Crystal & Space group & System & Method & Remark & Effective mass of electrons [m_0] \\
\hline
PbCd4Te2Se3 & Cm & - & PBEsol & - & 0.41 \\
Al4NPAs2 & P-4m2 & - & PBEsol & doubtful & 0.25 \\
CsBaPO$_{4}$ & P2$_{1}$/m & - & r2SCAN & - & 0.50 \\
LiAgCdSiSe$_{3}$Te & P1 & - & r2SCAN & - & 0.18 \\
3R-tantalum(IV) selenide & R3m & - & HSE06 & - & 1.90 \\
C$_{12}$H$_{20}$N$_{6}$O$_{2}$ & P$\bar{1}$ & - & r²SCAN+rVV10 & - & 2.60 \\
C$_{4}$H$_{5}$N$_{3}$O$_{2}$ & P1 & at 8 GPa & EV93 & doubtful & 2.22 \\
Cu$_{2}$AlBSe$_{4}$ & I$\bar{4}$ & - & r2SCAN & - & 0.19 \\
KSrMnCl6 & C2/c & - & r²SCAN+U+rVV10 & - & 24.00 \\
Y2CdCl8 & C2/m & - & r²SCAN+rVV10 & - & 2.20 \\
Pb$_{2}$CuNpO$_{8}$ & C2/m & - & r2SCAN & - & 0.87 \\
Sn$_{2}$HgZnS$_{4}$ & Cm & - & PBEsol & - & 0.17 \\